First-principles data

r2SCAN predicts that Pt6RhMg5 in Immm has a shear elastic modulus of 69.5 GPa, an E of 182 GPa, a Poisson ratio (ν) of 0.31, a mass density of 12.6 g/cm3, a bulk modulus of elasticity of 156 GPa and a universal elastic anisotropy (AU) of 0.78.
r2SCAN predicts that RhRuMnSi in F-43m has a shear elastic modulus of 116 GPa, an E of 299 GPa, a Poisson ratio (ν) of 0.29, a mass density of 9.20 g/cm3, a bulk modulus of elasticity of 240 GPa and a universal elastic anisotropy (AU) of 0.02.
r²SCAN+rVV10 predicts that VSn4S4Se6 in P3m1 has an electronic density of states near the Fermi level (within about 0.4 eV) of 0.233 states/eV per atom, a spin polarisation of the electronic states near the Fermi level of 68.66 % and a max. atomic spin moment ms of 1.595 Bohr magnetons.
PBEsol gives TiHf2SiO8 in Cmm2 an average ε∞ of 5.246 and a static refractive index n(0) averaged over directions of 2.291.
r2SCAN gives SnBa2Se3F2 in Pnma a shear elastic modulus of 22 GPa and an E of 55 GPa.
PET-OMAD-S (machine-learned potential) gives AgCaSb in P6_3mc a GH of 32.15 GPa, a VRH-averaged elastic modulus E of 81.00 GPa, an elastic stiffness c11 of 109.9 GPa, an elastic stiffness c12 of 56.48 GPa, an elastic stiffness c13 of 25.86 GPa and an elastic stiffness c33 of 83.24 GPa.
r²SCAN+rVV10 gives Cu2ZnGeTe2S2 in C2 a r2SCAN phonon thermal conductivity in the a direction at 300 K from Boltzmann transport theory of 6.63 W/m-K, a r2SCAN lattice thermal conductivity κL in the b direction at 300 K from the phonon Boltzmann equation of 6.93 W/m-K, a r2SCAN BTE lattice thermal conductivity along c at 300 K of 7.19 W/m-K, a thermal-conductivity-weighted median phonon mean free path at 300 K from r2SCAN BTE calculations of 138.2 nm, an average lattice thermal conductivity κL at 300 K without isotope scattering (Boltzmann transport equation, r2SCAN) of 6.98 W/m-K and a τ_4ph⁻¹/τ_tot⁻¹ for heat-carrying modes (r2SCAN-BTE, T = 300 K) of 12.7 %.
r²SCAN+U gives OsCoTlO6 in P312 a formation energy of -1.1 eV/atom.
r2SCAN predicts that Zn6AuAg5 in Immm has a density of states at the Fermi level of 0.22 per eV per atom.
PBEsol gives Si_As in ordered AlP0.5As0.5 in P-4m2 (1 in every 8 substituted) (remark: doubtful) a net spin magnetic moment per cell of 0.329 Bohr magnetons and a max. atomic spin moment ms of 0.055 Bohr magnetons.
PBEsol predicts that Al_Hf⁰ (12-fold site) in AlMoHf6 in C2/m (32-atom supercell, referenced to the pure elements) has a ΔEf of -0.5 eV.
PBEsol gives calcite-type FeBO3 a max. atomic spin moment ms of 3.675 Bohr magnetons. In the lab, FeBO3 (R-3c) shows an ordered moment of 4.7 μB (for Fe, 77 K).
r2SCAN gives InPdV2Nb2 in Cmm2 (periodic 2/2 multilayer) an electronic density of states near the Fermi level (within about 0.4 eV) of 0.757 states/eV per atom.
r²SCAN+rVV10 gives PdCoO2(01-12)/titanium nickel tin (110) (remark: this method failed a lab check: work of separation) a work of separation per unit area of 3.26 J/m².
HSE06 gives interstitial H in MgBe2S3 in Cc a charge-state transition level (+1/-1) referenced to the VBM of 2.30 eV and a charge-state transition level (+1/-1) under the CBM of 1.82 eV.
PBEsol+DMFT at 600 K with a fixed double counting, paramagnetic predicts that TiMnFe4 in F-43m has an energy gap from paramagnetic DMFT of 0.0 eV, a maximum DMFT instantaneous local moment √⟨m_z²⟩ of 3.71 Bohr magnetons and a largest long-lived local moment along one axis in paramagnetic DMFT of 3.55 Bohr magnetons.